DFT results

Compound & Space group & System & Theory & Remark & Result \\
\hline
triclinic Sr2ZnNi2P4O16 & P1 & - & r2SCAN+U & - & gap slope with pressure 23.6 meV/GPa; theoretical gap slope with log volume -1.70 eV; theoretical least direct gap slope with log volume -2.34 eV; log moment slope with log volume 0.60; hydrostatic bulk modulus 72.0 GPa \\
triclinic Ti2PdS6 & P-1 & calculated at 300 K & r2SCAN+rVV10 & - & lattice thermal conductivity (a) 16 W/(m K); lattice thermal conductivity (b) 2.7 W/(m K); lattice thermal conductivity (c) 5.9 W/(m K) \\
monoclinic CaI2·2H2O & C2/m & - & r2SCAN+rVV10 & - & distance to the next valence band 0.20 eV \\
tetragonal CoLi4H6 & P4/mnc & - & DFT-r2SCAN & - & unscreened plasma energy of free electrons 2.82 eV; lowest plasmon 2.06 eV; width of clear window above plasmon 0.84 eV; plasmonic quality −ε1/ε2 at 633 nm 0.36; sunlight absorbed by an opaque piece 61 %; daylight through a 10 nm film 93 % \\
rhombohedral Sn3TeSe8 & R-3m & calculated at 600 K & r2SCAN+rVV10 & - & frequency below which heat is carried (50%) 35 cm-1; frequency below which heat is carried (90%) 85 cm-1 \\
monoclinic V2TaTe6 & C2/m & - & r2SCAN+rVV10 & metallic, and in good metals electrons carry most of the heat & bulk over shear modulus 1.78; longitudinal sound speed 2.75 km/s; transverse sound speed 1.56 km/s; mean sound speed 1.74 km/s; Debye temperature 171 K; minimum lattice thermal conductivity 0.36 W/(m K) \\
1L-PbI2 supported on Cu (111) & - & - & r2SCAN+rVV10 & - & unrelaxed work of separation 0.417 J/m²; spacing 2.837 Å; work function of the contact 4.940 eV; change of vacuum level on adding the sheet -0.956 eV \\
Ag5Li & Pmmm & on the lattice of Ag5Cu & DFT-r2SCAN & - & mean distance to the nearest neighbour 2.818 Å; mean distance from the Li site to its 12 nearest neighbours 2.823 Å \\
monoclinic GaCsTe2 & C2/c & - & DFT-HSE06 & - & theoretical band gap 2.23 eV \\
orthorhombic PdRa2O3(001) surface & Immm & t_film = 6.7 Å & HSE12s & doubtful: this k-mesh is coarse for a metal & surface electron affinity 1.08 eV \\
monoclinic FeRbCl3 & C2/c & - & r2SCAN+U & - & field gradient Vzz (Rb) 1.42 ×10²¹ V/m²; field gradient's asymmetry (Rb) 0.39; quadrupole coupling size (Rb) 4.58 MHz; highest NQR line (Rb) 2.35 MHz; field gradient Vzz (Fe) 18.8 ×10²¹ V/m²; field gradient's asymmetry (Fe) 0.27 \\
monoclinic PuKBr5 & C2/c & - & r2SCAN+U & - & nearest neighbours (Pu–Br) 2.70 Å; nearest neighbours (K–Br) 3.32 Å \\